First-principles data

We ran DFT (r2SCAN) on barium tetrathiophosphate (space group P3̄m1, trigonal) and found that its magnetic moment is 0.00 μB per formula unit.
When MnPt₂ (space group P4/mmm, tetragonal) is calculated with DFT (r2SCAN), the total spin moment is 0.00 μB per formula unit.
We ran DFT (r2SCAN) on SrTaAsS (space group P6₃mc, hexagonal) and found that its total spin moment per formula unit is 0.00 μB.
We ran r2SCAN+U on Fe₂(C₂O₄)(HPO₄)₂·4H₂O (space group P2₁/c, monoclinic) and found that its net magnetic moment per f.u. is 0.00 μB.
When Heusler Co₂MnGa (space group Fm3̄m, cubic) is calculated with DFT (r2SCAN), the net magnetic moment is 4.39 μB per formula unit.
When Ta₄Mn₃Co (space group Pmmm, orthorhombic) is calculated with DFT (r2SCAN), the total magnetic moment is 1.75 μB per formula unit.
We ran DFT (r2SCAN) on KHCO2 (space group Cmcm) and found that its magnetic moment is 0.00 μB/formula unit.
When rutile nickelous fluoride (space group P4₂/mnm, tetragonal) is calculated with PBE0 (remark: in its own antiferromagnetic order), the total spin moment per formula unit is 0.00 μB.
We ran DFT (PBE) on La₄N₂S₃ (space group C2/m, monoclinic) and found that its magnetic moment is 0.00 μB per formula unit.
When CeB4 (space group P4/mbm) is calculated with BEEF-vdW, the net moment is 0.44 μB/formula unit.
When Tm₂In (space group I4/mmm, tetragonal) is calculated with DFT (r2SCAN) (remark: 4f moments left out; the magnetic order is undecided), the total magnetic moment is 0.00 μB/formula unit.
When Ca₆Co₃FeO₁₂ (space group C2, monoclinic) is calculated with r2SCAN+U, the magnetic moment per formula unit is 0.00 μB.